First-principles data

1. VTe2 [R3m]: r2SCAN+rVV10 V-projected spin moment magnitude from a calculation with spin-orbit coupling 1.24 μB
2. ZrMn2Na3Te6 [C2/m]: r2SCAN+rVV10 Mn-projected spin moment magnitude from a calculation with spin-orbit coupling 4.34 μB, net spin magnetic moment including spin–orbit interaction 9.15 μB per formula unit
3. CoNi2TeO6 [R3]: r2SCAN+U Ni-projected spin moment magnitude from a calculation with spin-orbit coupling 1.68 μB, Co-projected spin moment magnitude from a calculation with spin-orbit coupling 2.59 μB
4. ULiRbSe3 [Cmcm]: r2SCAN+rVV10 U-projected spin moment magnitude from a calculation with spin-orbit coupling 1.86 μB
5. PuScKBr6 [P-31c]: r2SCAN+rVV10 Sc-projected spin moment magnitude from a calculation with spin-orbit coupling 0.28 μB, Pu-projected spin moment magnitude from a calculation with spin-orbit coupling 5.13 μB, net spin magnetic moment including spin–orbit interaction 5.86 μB per formula unit
6. Cs3Bi3USe8 [R-3m]: r2SCAN+rVV10 U-projected spin moment magnitude from a calculation with spin-orbit coupling 1.83 μB
7. VNb2Te2Se4 [P3m1]: r2SCAN+rVV10 Nb-projected spin moment magnitude from a calculation with spin-orbit coupling 0.55 μB, V-projected spin moment magnitude from a calculation with spin-orbit coupling 1.18 μB, net spin magnetic moment including spin–orbit interaction 0.73 μB per formula unit
8. HgKRb2F6 [P-1]: r2SCAN Hg-projected spin moment magnitude from a calculation with spin-orbit coupling 0.34 μB, net spin magnetic moment including spin–orbit interaction 0.97 μB per formula unit
9. Ti6Pd5Sb [Cmmm]: r2SCAN Ti-projected spin moment magnitude from a calculation with spin-orbit coupling 0.72 μB
10. IrCo2Fe [P4/mmm]: r2SCAN Fe-projected spin moment magnitude from a calculation with spin-orbit coupling 3.16 μB, Co-projected spin moment magnitude from a calculation with spin-orbit coupling 2.10 μB, Ir-projected spin moment magnitude from a calculation with spin-orbit coupling 0.80 μB, net spin magnetic moment including spin–orbit interaction 7.89 μB per formula unit
11. HfV2 [I4122]: r2SCAN V-projected spin moment magnitude from a calculation with spin-orbit coupling 1.06 μB
12. IrFeMg2P2 [Ibam]: r2SCAN Fe-projected spin moment magnitude from a calculation with spin-orbit coupling 1.52 μB
13. La3Tl [Pm-3m]: r2SCAN La-projected spin moment magnitude from a calculation with spin-orbit coupling 0.22 μB, net spin magnetic moment including spin–orbit interaction 0.99 μB per formula unit
14. PuRhCr2O8 [Cmmm]: r2SCAN+U Cr-projected spin moment magnitude from a calculation with spin-orbit coupling 2.27 μB, Rh-projected spin moment magnitude from a calculation with spin-orbit coupling 0.30 μB, Pu-projected spin moment magnitude from a calculation with spin-orbit coupling 2.26 μB, net spin magnetic moment including spin–orbit interaction 6.90 μB per formula unit
15. PuI3Br [Imma]: r2SCAN+rVV10 Pu-projected spin moment magnitude from a calculation with spin-orbit coupling 4.14 μB
16. Mn2HfSiC [Cmcm]: r2SCAN Mn-projected spin moment magnitude from a calculation with spin-orbit coupling 1.71 μB
17. Mn4VTa [F-43m]: r2SCAN V-projected spin moment magnitude from a calculation with spin-orbit coupling 1.78 μB, Mn-projected spin moment magnitude from a calculation with spin-orbit coupling 2.47 μB
18. TiPuKO6 [P-31c]: r2SCAN Pu-projected spin moment magnitude from a calculation with spin-orbit coupling 1.05 μB
19. La3CrWO6S3 [P63/m]: r2SCAN Cr-projected spin moment magnitude from a calculation with spin-orbit coupling 2.54 μB
20. Au3CuPd8 [P1]: r2SCAN Pd-projected spin moment magnitude from a calculation with spin-orbit coupling 0.13 μB, net spin magnetic moment including spin–orbit interaction 1.04 μB per formula unit
21. AmAl3CaO7 [P21]: r2SCAN Am-projected spin moment magnitude from a calculation with spin-orbit coupling 5.29 μB, net spin magnetic moment including spin–orbit interaction 5.84 μB per formula unit
22. CsPu(PO4)2 [P-3]: r2SCAN Pu-projected spin moment magnitude from a calculation with spin-orbit coupling 2.61 μB, net spin magnetic moment including spin–orbit interaction 2.84 μB per formula unit
23. EuTlPS4 [Pnma]: r2SCAN+rVV10 Eu-projected spin moment magnitude from a calculation with spin-orbit coupling 6.78 μB
24. Ba4Mn2PtO10 [Cmce]: r2SCAN+U Mn-projected spin moment magnitude from a calculation with spin-orbit coupling 2.47 μB
25. TlReF6 [C2/m]: r2SCAN Re-projected spin moment magnitude from a calculation with spin-orbit coupling 0.88 μB, net spin magnetic moment including spin–orbit interaction 1.94 μB per formula unit
26. YUF6 [Fm-3m]: r2SCAN+U U-projected spin moment magnitude from a calculation with spin-orbit coupling 2.40 μB, net spin magnetic moment including spin–orbit interaction 2.91 μB per formula unit
27. Pt4Fe3V [Pmma]: r2SCAN V-projected spin moment magnitude from a calculation with spin-orbit coupling 1.58 μB, Pt-projected spin moment magnitude from a calculation with spin-orbit coupling 0.29 μB, net spin magnetic moment including spin–orbit interaction 8.76 μB per formula unit
28. GaPt4Ni [Cmmm]: r2SCAN Ni-projected spin moment magnitude from a calculation with spin-orbit coupling 0.87 μB, net spin magnetic moment including spin–orbit interaction 1.24 μB per formula unit
29. CmFePO [P4/nmm]: r2SCAN size of the spin moment μS per curium atom with spin-orbit interaction included 6.11 μB, Fe-projected spin moment magnitude from a calculation with spin-orbit coupling 2.50 μB
30. Pt5Co [C2/m]: r2SCAN Co-projected spin moment magnitude from a calculation with spin-orbit coupling 2.27 μB, net spin magnetic moment including spin–orbit interaction 3.32 μB per formula unit
31. NpTe3 [Cmcm]: r2SCAN+rVV10 Np-projected spin moment magnitude from a calculation with spin-orbit coupling 3.65 μB
32. In3MnTl3I8 [R-3m]: r2SCAN+U+rVV10 Mn-projected spin moment magnitude from a calculation with spin-orbit coupling 4.66 μB